Crystal, Theory, Result
P-4m2 InGaP2(112) [zincblende (110)] on P63/mmc WS2(0001), r²SCAN+rVV10, interface separation energy 0.26 J m-2; shortest interatomic distance across the interface 3.30 Å; potential step due to the interface dipole 0.03 eV
"ZrSi2(010) (Cmcm) deposited on Ti2AlN(0001) (P63/mmc), fit 2", r²SCAN+rVV10, interface separation energy 5.42 J m-2; shortest interatomic distance across the interface 2.56 Å; ΔΦ (film relative to the substrate) 0.158 eV